{"formula": "HfO2", "sg": "Pca21", "case": "La on Hf's site next to La on Hf's site", "xc": "r2SCAN meta-GGA", "pair binding energy for (La_Hf–La_Hf)^0 formed from La_Hf^0 + La_Hf^0 (> 0 is attractive) [eV]": 0.01, "pair binding energy for (La_Hf–La_Hf)^-2 formed from La_Hf^-1 + La_Hf^-1 (> 0 is attractive) [eV]": -0.10}
{"formula": "2H-tungsten(IV) selenide", "case": "nearest-neighbor Ta_W–N_Se pair", "xc": "HSE06 hybrid DFT", "pair binding energy for Fermi level at the valence band maximum (> 0 is attractive) [eV]": 0.41, "pair binding energy for Fermi level in the middle of the gap (> 0 is attractive) [eV]": -0.31, "pair binding energy for Fermi level at the conduction band minimum (> 0 is attractive) [eV]": -0.44, "pair binding energy for neutral pair from neutral constituents (> 0 is attractive) [eV]": 0.41}
{"formula": "β-trisilicon tetranitride", "case": "nearest-neighbor O_i–Va_Si pair", "xc": "PBE0", "remark": "v_Si–O_i(-1) can rearrange into a lower defect; v_Si–O_i can rearrange into a lower defect; v_Si can rearrange into a lower defect", "pair binding energy for (Va_Si–O_i)^-1 formed from Va_Si^-1 + O_i^0 (> 0 is attractive) [eV]": 2.36}
{"formula": "monoclinic ZrO2", "sg": "P21/c", "case": "N on O's site next to Y on Zr's site", "xc": "HSE06 hybrid DFT", "remark": "N_O–Y_Zr(+6) has rearranged away from the named sites; the host may rearrange around N_O–Y_Zr(+6); N_O–Y_Zr(+6) may not be converged; the host may rearrange around Y_Zr(+1)", "pair binding energy for Fermi level at the host's own trapped hole's level (> 0 is attractive) [eV]": 1.05}
{"formula": "diamond-cubic Ge", "sg": "Fd-3m", "case": "In on Ge's site next to Sb on Ge's site", "xc": "HSE06 hybrid DFT", "pair binding energy for Fermi level at the valence band maximum (> 0 is attractive) [eV]": 0.43, "pair binding energy for Fermi level in the middle of the gap (> 0 is attractive) [eV]": 0.43, "pair binding energy for Fermi level at the conduction band minimum (> 0 is attractive) [eV]": 0.43, "pair binding energy for neutral pair from neutral constituents (> 0 is attractive) [eV]": 1.18}
{"formula": "BN", "sg": "F-43m", "case": "Be on B's site next to C on B's site", "xc": "HSE06 hybrid DFT", "pair binding energy for (Be_B–C_B)^0 formed from Be_B^-1 + C_B^+1 (> 0 is attractive) [eV]": 0.82, "pair binding energy for (Be_B–C_B)^-2 formed from Be_B^-1 + C_B^-1 (> 0 is attractive) [eV]": -0.20}
{"formula": "4H-carborundum", "case": "nearest-neighbor Sc_Si–Mg_Si pair", "xc": "HSE06 hybrid DFT", "pair binding energy for (Mg_Si–Sc_Si)^+1 formed from Mg_Si^+1 + Sc_Si^0 (> 0 is attractive) [eV]": 0.03, "pair binding energy for (Mg_Si–Sc_Si)^0 formed from Mg_Si^0 + Sc_Si^0 (> 0 is attractive) [eV]": 0.21, "pair binding energy for (Mg_Si–Sc_Si)^-1 formed from Mg_Si^0 + Sc_Si^-1 (> 0 is attractive) [eV]": 0.09, "pair binding energy for (Mg_Si–Sc_Si)^-2 formed from Mg_Si^-1 + Sc_Si^-1 (> 0 is attractive) [eV]": -0.26, "pair binding energy for (Mg_Si–Sc_Si)^-3 formed from Mg_Si^-2 + Sc_Si^-1 (> 0 is attractive) [eV]": -0.91}
{"formula": "zinc-blende CdTe", "sg": "F-43m", "case": "Ag on Cd's site next to P on Te's site", "xc": "HSE06 hybrid DFT", "remark": "the host may rearrange around Ag_Cd–P_Te(0); the host may rearrange around P_Te(+1)", "pair binding energy for (Ag_Cd–P_Te)^0 formed from Ag_Cd^-1 + P_Te^+1 (> 0 is attractive) [eV]": 0.57}